DFT results

Task: estimate the r²SCAN+U result for NpInCsBr6 (space group #149).
Answer: electrons per atom (filled shells, Np 5f) 3.8, band centre from the valence band top (filled shells, Np 5f) -1.81 eV, electrons per atom (filled shells, Br 4p) 5.3 and band centre from the valence band top (filled shells, Br 4p) -2.15 eV

Q: What does r²SCAN+rVV10 give for Na3Ba2PaSe6 (space group C2/m)?
A: The energy above hull is 23 meV/atom, the cohesive energy is 4.37 eV/atom, the density is 4.91 g/cm³ and the formation energy with spin-orbit coupling is -1.800 eV/atom.

Task: estimate the r2SCAN result for a neutral Co vacancy (next to 8 Co and 4 Nb) in TaNbCo5Ni (space group P4/mmm) (32-atom cell) (remark: doubtful: the cells may be in different spin or electronic states, so their differences needn't come from the stated change).
Answer: density of states within about 0.4 eV of the Fermi level 0.514 states/eV per atom and net spin moment of the cell 9.373 μB

Task: estimate the r2SCAN result for Cu3SiS4 (space group #121).
Answer: permittivity at 633 nm (ε1) 3.9 and permittivity at 633 nm (ε2) 0.47